First-principles data

| Formula | Space group | Case | Method | Result |
|---|---|---|---|---|
| Zn₂SnGeP₄ | No. 82 | - | AMSET without the carriers' screening of phonons (r2SCAN's bands fitted to HSE06's, with spin-orbit coupling) | mobility of holes at 600 K by AMSET 91 cm²/(V s); peak power factor with holes at 600 K by AMSET 56.7 μW/(cm K²); Seebeck coefficient with 10¹⁹ holes per cm³ at 600 K by AMSET 429 μV/K; peak figure of merit with holes at 600 K for an assumed lattice 1.43; mobility of holes at 600 K by AMSET along the second-best axis 88 cm²/(V s); rate at which polar phonons scatter holes in the pure crystal at 600 K 34.2 per ps |
| AuAlSiTe₄ | No. 82 | temperature: 600, bands: hse06, carriers: holes, doping: 19 | AMSET without the carriers' screening of phonons (r2SCAN's bands fitted to HSE06's, with spin-orbit coupling) | mobility of holes at 600 K by AMSET 102 cm²/(V s); mobility of holes at 600 K by AMSET along the second-best axis 110 cm²/(V s); share of polar phonons in the pure crystal's scattering of holes at 600 K 91 %; rate at which polar phonons scatter holes in the pure crystal at 600 K 36.1 per ps; mobility with 10¹⁹ holes per cm³ at 600 K by AMSET 66 cm²/(V s); conductivity with 10¹⁹ holes per cm³ at 600 K by AMSET 106 S/cm |
| RaBa₂SrCe₃ThAs₈ | No. 12 | temperature: 600, bands: hse06, carriers: holes, doping: 19 | AMSET without the carriers' screening of phonons (r2SCAN's bands fitted to HSE06's, with spin-orbit coupling) | mobility of holes at 600 K by AMSET 8 cm²/(V s); mobility of holes at 600 K by AMSET along the second-best axis 8 cm²/(V s); share of polar phonons in the pure crystal's scattering of holes at 600 K 95 %; rate at which polar phonons scatter holes in the pure crystal at 600 K 175.7 per ps; mobility with 10¹⁹ holes per cm³ at 600 K by AMSET 8 cm²/(V s); conductivity with 10¹⁹ holes per cm³ at 600 K by AMSET 12 S/cm |
| Au₄SiO₄ | No. 86 | - | AMSET without the carriers' screening of phonons (r2SCAN's bands fitted to HSE06's, with spin-orbit coupling) | mobility of holes at 600 K by AMSET 7 cm²/(V s); peak power factor with holes at 600 K by AMSET 10.5 μW/(cm K²); Seebeck coefficient with 10¹⁹ holes per cm³ at 600 K by AMSET 516 μV/K; peak figure of merit with holes at 600 K for an assumed lattice 0.50; mobility of holes at 600 K by AMSET along the second-best axis 8 cm²/(V s); rate at which polar phonons scatter holes in the pure crystal at 600 K 66.0 per ps |